r2SCAN+rVV10 gives Sn2AgTe3 [P-3m1, No. 164] (elements: metals) a minimum site-exchange energy of two unlike atoms of 0.32 eV.

r²SCAN predicts that the (101) surface of Y2Co2Cu [Immm] (ending in half a plane of Cu over Y) has an outward relaxation of surface Cu atoms relative to the slab center of -0.26 Å.

r2SCAN+U predicts that PaNiBa2O6 [Fm-3m, No. 225] has a Pa 5f orbital occupancy per atom of 1.7, a centroid of the occupied Pa 5f PDOS (E_F = 0) of -2.41 eV, an O 2p orbital occupancy per atom of 4.9 and a centroid of the occupied O 2p PDOS (E_F = 0) of -2.55 eV.

r²SCAN gives GdLi3Sb2 [P-3m1, No. 164] an electron DOS effective mass of 0.65 m₀, an effective density of states in the conduction band at 300 K of 1.3e+19 cm⁻³, an energy of the next same-spin conduction band above the lowest conduction band of 0.01 eV, an effective mass of holes of 0.33 m₀, a hole density-of-states effective mass of 0.58 m₀ and an effective density of states at the valence band edge at 300 K of 1.1e+19 cm⁻³.

r²SCAN predicts that Cu5Mn [C2/m, No. 12] has a product of resistivity and electron mean free path along the least favourable axis of 10.5 ×10⁻¹⁶ Ω m² and a current spin polarization of 53 %.

LDA gives CsAgSnCl6 [P312] an electron effective mass m* of 1.12 m₀.

r²SCAN gives ordered Sr0.5Ca0.5N [C2/m, No. 12] (T/K = 300) a phonon thermal conductivity of 5.2 W/m·K, an isotopically pure lattice thermal conductivity of 5.2 W/m·K, a κ_lat (grain size 100 nm) of 3.7 W/m·K, a lattice contribution to the thermal diffusivity of 2.9 mm²/s and a constant-volume heat capacity of 1.77 MJ/(m³ K).

r²SCAN gives La3Ni4Al4 [I-43m] a La 5d orbital occupancy per atom of 2.4, a centroid of the occupied La 5d PDOS (E_F = 0) of -2.28 eV, a La 4f orbital occupancy per atom of 0.2, a centroid of the occupied La 4f PDOS (E_F = 0) of -1.49 eV, a Ni 3d orbital occupancy per atom of 8.8 and a centroid of the occupied Ni 3d PDOS (E_F = 0) of -2.14 eV.

r²SCAN gives Rh6CrMg [P4/mmm, No. 123] a plasma energy of 4.42 eV, an rms electron group velocity at E_F of 3.25 ×10⁵ m/s, a product of electrical resistivity ρ and carrier mean free path λ of 9.41 ×10⁻¹⁶ Ω m², a minimum plasma frequency of 3.79 eV, a largest intraband plasma frequency of 4.71 eV and a resistivity × MFP along the best axis of 8.48 ×10⁻¹⁶ Ω m².

r²SCAN predicts that SnZr4C2P [P-6m2, No. 187] has a plasma energy of 3.07 eV, an rms electron group velocity at E_F of 4.87 ×10⁵ m/s, a product of electrical resistivity ρ and carrier mean free path λ of 26.7 ×10⁻¹⁶ Ω m², a minimum plasma frequency of 1.57 eV, a largest intraband plasma frequency of 3.60 eV and a resistivity × MFP along the best axis of 20.3 ×10⁻¹⁶ Ω m².

r²SCAN predicts that Pd2Ge [P4/nmm, No. 129] has a V/N of 15.5 Å^3/atom.

r²SCAN predicts that PtHfSi [F-43m, No. 216] (P = 7.5 GPa) has a lowest q = 0 optical phonon frequency ν_opt (minus sign if imaginary) of 197.4 cm^-1, a mean κ_lat (T = 300 K) of 31.66 W/m·K and a κ_l,avg (300 K, no isotope scattering) of 32.95 W/m·K.